Simulation summary

[r2SCAN] Au3 Ni1 in I4/mmm: total magnetic moment per formula unit = 0.00 μB
[r2SCAN] Hf(CO3)2 in P21/c: net magnetic moment per formula unit = 0.00 μB
[r2SCAN+rVV10] Co4 Pd1 Pt1 in F-43m (remark: another spin order may be lower): magnetic moment = 8.53 μB per formula unit
[r2SCAN+rVV10] Fe2 Ga2 S5 in P-3m1: magnetic moment = 0.00 μB/formula unit
[r2SCAN] Cr1 Pd6 W1 in Pmm2: net magnetic moment = 0.00 μB/formula unit
[MGGAC] HfZrIr2Co2Tl2 in P-4m2 (remark: another spin order may be lower): total magnetic moment = 2.20 μB/formula unit
[r2SCAN+U] Ni2 O6 Te1 in P312: total magnetic moment = 0.00 μB/formula unit
[PBE] Br3 Sc1 in R-3: magnetic moment per formula unit = 0.00 μB
[r2SCAN] MgIn2O4 in Imma: total spin moment = 0.00 μB/formula unit
[HSE06] lead-tin yellow type I (Pb2SnO4) in P4_2/mbc: net magnetic moment = 0.00 μB per formula unit
[r2SCAN] B1 Mo1 Tc2 in Cmcm: total spin moment = 0.00 μB per formula unit
[PBE] Ir1 Li2 Mg1 Si1 in R3m: net magnetic moment = 0.00 μB/formula unit
[PBEsol] Co1 Fe3 Mn4 Ni4 Pd4 in P2/m (remark: doubtful; another spin order may be lower): total spin moment = 9.76 μB per formula unit
[r2SCAN] Cd1 In1 Na2 Pd4 in P4/mmm: net magnetic moment = 0.00 μB per formula unit
[r2SCAN+U] Fe1 Ir2 Na1 O8 in P2: magnetic moment per formula unit = 0.00 μB
[r2SCAN+D4] tetragonal BiOI in P4/nmm: total magnetic moment = 0.00 μB/formula unit
[r2SCAN] Ba2 O5 Te1 in C2/c: magnetic moment = 0.00 μB per formula unit
[r2SCAN] H3 N1 Na1 O3 P1 in P6_3: magnetic moment = 0.00 μB per formula unit
[r2SCAN] O56 Pb1 Sc16 Si15 in R-3m: net moment = 0.00 μB per formula unit
[r2SCAN] Ba2 Co1 Ge4 Ni4 in C2/m (remark: the magnetic order is undecided): magnetic moment = 1.68 μB/formula unit
[HSE06] Fe1 Li1 O6 Sn1 Zr1 in R3 (remark: not the ground state): net moment = 5.0 μB/formula unit
[r2SCAN] Ag1 F7 Ru1 in C2/c: total spin moment = 0.00 μB per formula unit
[r2SCAN] Cr1 Na2 O2 in P-3m1: net magnetic moment = 0.00 μB/formula unit
[PBE] Al2 Pt1 Ti1 in Fm-3m (remark: another spin order may be lower): total spin moment per formula unit = 2.11 μB
[PBEsol] Li1 Te2 Ti1 in P-3m1: net magnetic moment = 0.49 μB per formula unit
[PBEsol] As4 Cr2 V2 W1 in C2/m: net moment = 0.00 μB/formula unit
[r2SCAN+rVV10] K3Ag3Sb2 in R-3m: net moment = 0.00 μB per formula unit
[r2SCAN] Ag2 F5 H2 in C2/m: magnetic moment = 0.00 μB/formula unit
[r2SCAN+rVV10] Cl6 Gd1 Ir1 in C2: total spin moment = 7.00 μB per formula unit
[r2SCAN] B2 Ga1 In3 Ir4 in Cm: total spin moment = 0.00 μB per formula unit
[HSE06] Al1 Mn1 Pt2 in P4/mmm (remark: not the ground state): net magnetic moment = 4.59 μB/formula unit
[r2SCAN+rVV10] Al1 Ge2 In1 Se2 in R3m: total magnetic moment = 0.00 μB/formula unit